P43212 SiO2(101) on Pnma CaH2(011)
functional: r2SCAN+rVV10
work of separation: 2.00 J/m²
shortest distance across: 1.47 Å
interface dipole: 1.94 eV